Computed values

Within optB86b-vdW, SbTeI in Pnma is found to have a calculated least direct gap of 0.74 eV.
Within HSEsol, CdAlBTe4 in I-4 is found to have a calculated least direct gap of 2.02 eV, a density of 5.67 g/cm³ and an energy above competing phases of 108 meV/atom.